Calculated properties

BaNbO2(OH)3 in P1
functional: r2SCAN+rVV10
cell volume (Z = 1): 108.4 Å³

SrAg35 in P-6m2, #187
functional: r²SCAN
unit cell volume: 641.5 Å³
number of atoms in the cell: 36
volume per atom: 17.82 Å³

ZnGe2O5 in Cmcm, #63
functional: rigid-ion Morse (force field)
unit cell volume (Z = 4): 340.2 Å³

Mg2ZnO3 in P6_3/mmc, #194
functional: r²SCAN
unit cell volume: 133.1 Å³
number of formula units Z: 2

Zr2Ga in I4/mcm
functional: DFT-LDA
cell volume V: 229.9 Å³
number of formula units Z: 4

CoCr3Cl12 in R-3, #148
functional: r2SCAN+U+rVV10
cell volume V (hexagonal axes): 2089 Å³
number of formula units Z: 6

Nb5Co2 in I4/mmm
functional: HSEsol
unit cell volume (Z = 2): 213.5 Å³
volume per atom: 15.25 Å³

In5N3As2 in R-3m, #166
functional: PET-OMat-S (machine-learned potential)
cell volume V (hexagonal axes, Z = 3): 511.6 Å³

FeCo5Ga2 in I4/mmm, #139
functional: r²SCAN
unit cell volume: 185.3 Å³
number of atoms in the cell: 16

BePb2SnTe4 in P2/m, #10
functional: GGA-PBEsol
conventional cell volume (8 atoms): 231.5 Å³

ZrRuCuZn in Pmmm, #47
functional: SevenNet-l3i5 (machine-learned potential)
remark: doubtful: it relaxed to a cell whose proportions differ from the given one's by over 8%
cell volume V: 62.77 Å³
number of formula units Z: 1

WGa12 in Im-3, #204
functional: r²SCAN
remark: doubtful
conventional cell volume: 460.0 Å³
number of formula units Z: 2